Calculated properties

C16H8F2N2O2 (space group P21/c, #14); r2SCAN+rVV10; conduction-band density-of-states effective mass: 9.9 m_0; conduction band effective density of states N_c at 300 K: 7.8e+20 cm⁻³; splitting between the lowest and second-lowest conduction bands: 0.00 eV; m_h: 4.7 m_0; m_h* (DOS): 6.9 m_0; effective DOS N_v (T = 300 K): 4.5e+20 cm⁻³
intermetallic Sc2TaRh3 (space group Cmmm, #65); DFT-r2SCAN; volume: 16.5 Å3/atom
intermetallic Tb4PdGa12 (space group Im-3m, #229); DFT-r2SCAN; ħω_p: 3.58 eV; rms band velocity at the Fermi level: 6.53 ×10⁵ m/s; resistivity–mean free path product (ρλ): 26.9 ×10⁻¹⁶ Ω m²
alpha-P2W, N_{P} (6-fold site), 1 of 24 replaced; optPBE-vdW; mean density of states in a window of roughly ±0.4 eV centred on E_F: 0.346 states/eV per atom
kesterite-type Cu2MgSe4Sn, V_{Se}, growth conditions most conducive to defect formation; r2SCAN with HSE06 band edges (remark: further charges may be stable); defect formation energy at mid-gap: 1.44 eV
NpO8P2Ra (space group C2/c, #15); DFT-HSE06; calculated electronic band gap: 3.84 eV
Al2Mg2S2Se3 (space group P-3m1, #164), -4.5% [1-100] uniaxial strain; PBEsol+D4+SOC; strain energy per atom: 11.52 meV/atom; stress along the uniaxial loading direction (positive for tension): -3.711 GPa
strontium gold indium germanide (Sr2Au3InGe4) (space group P-4m2, #115); DFT-r2SCAN; density of states at the Fermi level: 0.26 per eV per atom